Computed values

| compound | symmetry | functional | vibrational entropy (50 K) [J/(mol K)] | vibrational entropy (100 K) [J/(mol K)] | vibrational entropy (200 K) [J/(mol K)] | vibrational entropy (298 K) [J/(mol K)] | vibrational entropy (600 K) [J/(mol K)] | vibrational entropy (1000 K) [J/(mol K)] |
|---|---|---|---|---|---|---|---|---|
| Ba2ZnSbN | P2_1/m | r2SCAN+rVV10 | 31.5 | 82.0 | 151.5 | 197.0 | 281.0 | 344.0 |
| PtCr2O8 | C2/m | r2SCAN+rVV10 | 18 | 55 | 134 | 202 | 355 | 485 |
| B2 VRu | - | r²SCAN | 5.6 | 20.8 | 47.4 | 65.4 | 99.2 | 124.4 |
| Bi2P4O13 | C2/c | r²SCAN | 36 | 108 | 241 | 352 | 602 | 823 |
| cubic BaSnO3 | - | r²SCAN | 8.5 | 33.0 | 82.0 | 120.0 | 198.5 | 260.0 |
| La2B8O15 | P2/c | r²SCAN | 12 | 52 | 155 | 262 | 555 | 832 |
| AgCu2SbSe4 | I-42m | r²SCAN | 62.4 | 144.8 | 262.4 | 337.6 | 474.4 | 575.2 |
| hexagonal Li3P | P63/mmc | r²SCAN | 2.8 | 15.6 | 50.0 | 80.4 | 142.8 | 192.4 |